DFT results

potassium yttrium beryllium telluride (KYBeTe3) in Cmcm; r2SCAN+rVV10; theoretical smallest same-k valence-to-conduction gap with SOC: 1.51 eV